Simulation summary

compound; symmetry; case; theory; result; lab value
beta-O2Sb; C2/c; -; r2SCAN; static k value 20; O2Sb (cervantite, Pna21): static permittivity 10.1 (at 1.75-2 MHz)
Ba2CaO6Os; Fm-3m; (110) face, terminated by 2 O, with Ba2CaOsO2 beneath; r2SCAN; scalar surface stress ½ Tr f (positive if tensile) 0.1 N/m; -
Cu2InO4; I41/a; (211) surface, ending in Cu over O, from the bulk band edges; r2SCAN; E_vac − E_VBM 5.7 eV; -
CsO8P3; P-3; -; r2SCAN; E_form -2.3 eV atom⁻¹; -
cubic SrRuO3; Pm-3m; -; r2SCAN; average on-site plus induced spin moment μs per Ru 2.04 μ_B; -
FePt3Sc2Si4; P-4m2; -; r2SCAN; E_form -0.9 eV atom⁻¹; -
Am3Mn2O14Sb3; R-3m; -; r²SCAN+U; Am magnetic moment 5.45 μ_B; -
AlMn5Pd6; Immm; -; r2SCAN; total magnetic moment per atom 0.0 μB/atom; -